Calculated properties

CdF$_{2}$ (P4$_{2}$/mnm) by PET-MAD-S 1.6 (machine-learned potential) => volume of the conventional unit cell (Z = 2) 91.37 Å³
SSeTi (P6$_{3}$mc) by PBE+D3(BJ) => volume of the conventional unit cell (6 atoms) 119.5 Å³
WPd2Au (R-3m) by OFR2 => volume of the conventional unit cell (hexagonal axes, 12 atoms) 185.7 Å³
MoTaTi (Cm) by r²SCAN => volume of the conventional unit cell 200.6 Å³, number of formula units Z 4
C$_{3}$Cr$_{2}$Ho$_{2}$ (C2/m) by GGA-PBE => volume of the conventional unit cell (Z = 2) 186.2 Å³, volume per atom 13.30 Å³
GeSc2S4 (I-4m2) by GGA-PBE => volume of the conventional unit cell 291.6 Å³, number of atoms in the cell 14
CoCrF$_{6}$ (R$\bar{3}$) by GGA-PBEsol => volume of the conventional unit cell (hexagonal axes) 279.6 Å³, number of atoms in the cell 24
N$_{6}$NbTi$_{4}$Zr (P3m1) by optPBE-vdW => volume of the conventional unit cell 123.7 Å³, number of formula units Z 1